Calculated properties

We ran r2SCAN meta-GGA on SmRhSn (P-62m) and found that its coefficient of thermal expansion (CTE) in the a direction at room temperature is 23.0 ppm/K, its linear thermal expansion coefficient αb at room temperature is 23.0 ppm/K and its linear thermal expansion coefficient along the c axis at room temperature is -11.9 ppm/K.
We ran r²SCAN+rVV10 on Ga2TeS2 (I41md) and found that its coefficient of thermal expansion (CTE) in the a direction at room temperature is 8.6 ppm/K, its linear thermal expansion coefficient αb at room temperature is 8.6 ppm/K and its linear thermal expansion coefficient along the c axis at room temperature is 9.7 ppm/K.
When SrPtSb (P-6m2) is calculated with r²SCAN+rVV10, the coefficient of thermal expansion (CTE) in the a direction at room temperature is 5.7 ppm/K, the linear thermal expansion coefficient αb at room temperature is 5.7 ppm/K and the linear thermal expansion coefficient along the c axis at room temperature is 25.0 ppm/K.
We ran r2SCAN meta-GGA on chalcopyrite ZnSnP2 (I-42d) and found that its coefficient of thermal expansion (CTE) in the a direction at room temperature is 6.1 ppm/K, its linear thermal expansion coefficient αb at room temperature is 6.1 ppm/K and its linear thermal expansion coefficient along the c axis at room temperature is 6.4 ppm/K.